At the r2SCAN+rVV10 level, Cs2Pm2US6 (C2/m) (remark: 4f levels left out) shows an energy above hull of 13 meV/atom, a density of 4.58 g/cm³, a net moment without 4f moments of 0.00 μB per formula unit and a formation energy with spin-orbit coupling of -2.037 eV/atom.